First-principles data

Compound	Symmetry	Theory	Remark	Theoretical excess of the optical onset over the energy gap [eV]	Direct absorption edge (α = 10 μm⁻¹) [eV]	α$_{direct}$ at λ = 589 nm [per μm]	Limiting efficiency of a 0.5-micrometre-thick solar cell based on the direct absorption spectrum [%]
Ba$_4$FePu$_3$O$_{12}$	P$\bar{1}$	r2SCAN+U shifted to the HSE06 gap	-	0.75	2.78	0.00	8.1
Rb2PdC2	P-3m1	r2SCAN shifted to the HSE06 gap	-	0.00	2.49	0.00	14.2
Mg$_2$Sn$_2$As$_3$P	C2	r2SCAN+rVV10 shifted to the HSE06 gap	-	0.12	2.40	5.1	28.2
KAmBr$_3$	Cmcm	r2SCAN+rVV10 shifted to the HSE06 gap	-	0.05	3.25	0.00	18.5
Na3Np2NbN6	P-1	r2SCAN shifted to the HSE06 gap	-	0.03	1.06	8.2	30.5
HoUSe$_4$	C2/m	r2SCAN+rVV10 shifted to the HSE06 gap	4f levels left out	0.15	2.28	4.7	23.6
Gd2Sc2BI5	C2/m	r2SCAN+rVV10 shifted to the HSE06 gap	-	0.17	0.64	19	4.6
NiMn3O8	R-3m	r2SCAN+U+rVV10 shifted to the HSE06 gap	-	0.17	3.19	0.00	8.1
Cs$_2$NbSeBr$_5$	I4mm	r2SCAN+rVV10 shifted to the HSE06 gap	-	0.55	3.08	0.00	7.9
YNbPd2Sn2	Pmn21	r2SCAN shifted to the HSE06 gap	-	0.51	1.29	65	12.5
Cs$_2$LaBiSe$_4$	P2/m	r2SCAN+rVV10 shifted to the HSE06 gap	-	0.40	3.03	0.00	7.7
Zn$_2$TeS	P$\bar{4}$m2	r2SCAN shifted to the HSE06 gap	-	0.11	3.65	1.3	20.5